[PET-OMat-S (machine-learned potential)] Ag1 Co1 Cu4 Sn2 [Pmm2]: conventional cell volume = 119.8 Å³, number of formula units Z = 1, volume per atom = 14.98 Å³
[PBE] TaVH [Cm]: conventional cell volume (Z = 2) = 68.45 Å³